First-principles data

According to DFT (r2SCAN), Ba1 O14 P4 Rh2 (space group No. 2) has an EFG V_zz (Ba) of 14.0 ×10²¹ V/m², an asymmetry parameter η of the Ba EFG tensor of 0.92, an unsigned quadrupole coupling constant (QCC) of Ba of 80.0 MHz, a highest Ba NQR frequency of 45.2 MHz, an EFG V_zz (Rh) of 1.72 ×10²¹ V/m² and an asymmetry parameter η of the Rh EFG tensor of 0.72.